Computed values

r²SCAN gives a (101̄1) slab of DyZn₅ [P6/mmm] (a half layer of Zn termination above Zn and DyZn₂) a surface energy per unit area of 1.38 J/m^2.